Computed values

Compound  Space group  Theory  Remark  ΔHf [eV per atom]
Ba1 Ga3 La2  P4/mmm  r2SCAN+SOC  -  -0.53
Fe1 S2 Tl1  C2/m  AM05  not the ground state; doubtful: it includes the strain energy of another functional's geometry  -0.35
In1 Mo3 N5  P-62m  r²SCAN  -  -0.38
Au1 La2 Mg4 Rh1  Amm2  r²SCAN  -  -0.52